DFT results

Ra₃Mo₂O₉ (Cm), (010) slab; band alignment (HSE06, as a correction to r2SCAN+U) (remark: a learned potential puts a cut that couldn't be used 0.25 J/m² lower); barrier height for electron injection from GaAs (HSE06): 1.27 eV; valence-band discontinuity ΔEv seen by holes from GaAs (HSE06 hybrid functional): 1.04 eV; limiting band-offset barrier for carriers from GaAs at the most stable face (HSE06): 1.04 eV